ThSe2 (Pnma)
functional: r2SCAN+rVV10
per-atom electron population of the occupied Th(6d) states: 2.3
per-atom electron population of the occupied Th(5f) states: 0.6
centroid of the occupied Th 5f PDOS (E_VBM = 0): -1.86 eV
per-atom electron population of the occupied Se(4p) states: 4.5
centroid of the occupied Se 4p PDOS (E_VBM = 0): -2.59 eV

Ta3Mo2Ir (P4/mmm)
functional: r2SCAN
per-atom electron population of the occupied Ta(5d) states: 3.8
occupied Ta 5d band centre relative to E_F: -2.71 eV
per-atom electron population of the occupied Mo(4d) states: 5.4
occupied Mo 4d band centre relative to E_F: -2.21 eV
per-atom electron population of the occupied Ir(5d) states: 7.9
occupied Ir 5d band centre relative to E_F: -3.82 eV

CrCo6Ga5 (Cmmm)
functional: r2SCAN
per-atom electron population of the occupied Ga(4p) states: 2.4
occupied Ga 4p band centre relative to E_F: -4.38 eV

Ta3RhIr2 (P4/mmm)
functional: r2SCAN
per-atom electron population of the occupied Ta(5d) states: 3.9
occupied Ta 5d band centre relative to E_F: -2.85 eV
per-atom electron population of the occupied Rh(4d) states: 8.2
occupied Rh 4d band centre relative to E_F: -3.10 eV
per-atom electron population of the occupied Ir(5d) states: 7.9
occupied Ir 5d band centre relative to E_F: -3.46 eV

Cs3As2F9 (P-3m1)
functional: r2SCAN
per-atom electron population of the occupied Cs(5p) states: 6.0
centroid of the occupied Cs 5p PDOS (E_VBM = 0): -7.72 eV
per-atom electron population of the occupied As(4s) states: 1.7
centroid of the occupied As 4s PDOS (E_VBM = 0): -7.88 eV
per-atom electron population of the occupied As(4p) states: 1.3
centroid of the occupied As 4p PDOS (E_VBM = 0): -6.14 eV

Y2AgAl (Pmma)
functional: r2SCAN
per-atom electron population of the occupied Y(4d) states: 2.2
occupied Y 4d band centre relative to E_F: -1.89 eV
per-atom electron population of the occupied Ag(4d) states: 9.7
occupied Ag 4d band centre relative to E_F: -5.17 eV
per-atom electron population of the occupied Al(3p) states: 2.3
occupied Al 3p band centre relative to E_F: -1.96 eV

BaCaAsF (P4/nmm)
functional: r2SCAN+rVV10
per-atom electron population of the occupied Ba(5p) states: 6.0
centroid of the occupied Ba 5p PDOS (E_VBM = 0): -12.66 eV
per-atom electron population of the occupied As(4s) states: 1.8
centroid of the occupied As 4s PDOS (E_VBM = 0): -8.74 eV
per-atom electron population of the occupied As(4p) states: 4.9
centroid of the occupied As 4p PDOS (E_VBM = 0): -0.60 eV

RbScCl4 (Pbcn)
functional: r2SCAN+rVV10
per-atom electron population of the occupied Rb(4p) states: 6.0
centroid of the occupied Rb 4p PDOS (E_VBM = 0): -8.15 eV
per-atom electron population of the occupied Sc(3d) states: 1.5
per-atom electron population of the occupied Cl(3p) states: 5.5
centroid of the occupied Cl 3p PDOS (E_VBM = 0): -1.15 eV

Ho4Si2O7S3 (I41/amd)
functional: r2SCAN
per-atom electron population of the occupied S(3p) states: 4.8
centroid of the occupied S 3p PDOS (E_VBM = 0): -1.71 eV

La2Zn5Al3 (Ibam)
functional: r2SCAN
per-atom electron population of the occupied La(5d) states: 2.6
occupied La 5d band centre relative to E_F: -1.94 eV
per-atom electron population of the occupied La(4f) states: 0.1
occupied La 4f band centre relative to E_F: -1.49 eV
per-atom electron population of the occupied Zn(3d) states: 9.9
occupied Zn 3d band centre relative to E_F: -7.40 eV

ZnInTiF6 (C2/c)
functional: r2SCAN+U
per-atom electron population of the occupied Ti(3d) states: 1.9
centroid of the occupied Ti 3d PDOS (E_VBM = 0): -3.49 eV
per-atom electron population of the occupied F(2p) states: 5.7
centroid of the occupied F 2p PDOS (E_VBM = 0): -5.79 eV

Cu2VO4(OH) (P212121)
functional: r2SCAN+U
per-atom electron population of the occupied H(1s) states: 0.3
centroid of the occupied H 1s PDOS (E_VBM = 0): -6.86 eV